* amorphous ZTO (Sn:Zn = 71:29): r2SCAN+rVV10 (remark: a learned potential made the glass) mass density 6.420 g/cm³, Young's modulus 123.437 GPa, average cation coordination number 5.532, mean bond distance 2.055 Å, formation energy -1.718 eV/atom
* amorphous zirconium-titanium-hafnium (42 at.% Zr, 34 at.% Ti and 24 at.% Hf): r²SCAN (remark: a learned potential made the glass) mass density 7.682 g/cm³, CN_avg 11.953, mean bond distance 3.077 Å, formation energy 0.143 eV/atom
* amorphous Ta-Si-Al-Ti-O (cation ratio Ta:Si:Al:Ti = 53:21:13:13): r2SCAN+rVV10 (remark: a learned potential made the glass) mass density 5.634 g/cm³, Young's modulus 91.284 GPa, average cation coordination number 5.055, mean bond distance 1.870 Å, formation energy -3.046 eV/atom
* Ga1 Nb1 O6 Sr2 (space group I4/m): r2SCAN+rVV10 ρ 5.93 g/cm³, E_coh 6.13 eV/atom
* Zr4CN (space group I41md): r²SCAN ρ 6.50 g/cm³, E_compound − E_competing phases 33 meV/atom, E_coh 6.90 eV/atom, DOS(EF) 0.62 per eV per atom
* TlNi2S2 (space group I4/mmm): r²SCAN ρ 6.97 g/cm³
* Ni1 S6 Sb2 Sn1 (space group P-3m1): r2SCAN+rVV10 ρ 4.69 g/cm³, E_compound − E_competing phases 68 meV/atom, E_coh 3.59 eV/atom, DOS(EF) 0.09 per eV per atom
* half-Heusler YAuSn: r²SCAN ρ 8.95 g/cm³, E_compound − E_competing phases -176 meV/atom, E_coh 4.56 eV/atom
* Bi1 Li1 Rh1 Sc1 (space group F-43m): PBEsol ρ 8.83 g/cm³, E_compound − E_competing phases 34 meV/atom
* Ag1 K1 O5 Y2 (space group P4/mbm): r²SCAN ρ 5.42 g/cm³, E_compound − E_competing phases 58 meV/atom, E_coh 5.35 eV/atom
* Ca1 In2 (space group P6_3/mmc): revTPSS ρ 5.70 g/cm³, DOS(EF) 0.18 per eV per atom
* WRh3As5 (space group P21): r2SCAN+rVV10 ρ 9.78 g/cm³, E_compound − E_competing phases 106 meV/atom, E_coh 4.98 eV/atom, DOS(EF) 0.22 per eV per atom
* amorphous cobalt-tantalum (89 at.% Co and 11 at.% Ta): r²SCAN (remark: a learned potential made the glass; some cells are partly ordered) mass density 10.3 g/cm³
* Mo1 O7 Rh1 Ta1 (space group P2_1/c): r2SCAN+rVV10 ρ 7.26 g/cm³, E_compound − E_competing phases 18 meV/atom, E_coh 6.17 eV/atom
* amorphous Al-Nb-O (cation ratio Al:Nb = 56:44): r2SCAN+rVV10 (remark: a learned potential made the glass) mass density 3.985 g/cm³, Young's modulus 111.139 GPa, average cation coordination number 5.088, mean bond distance 1.893 Å, formation energy -3.023 eV/atom
* Cu3 Se5 W1 (space group C2): r2SCAN+rVV10 ρ 6.02 g/cm³, E_compound − E_competing phases 92 meV/atom, E_coh 4.05 eV/atom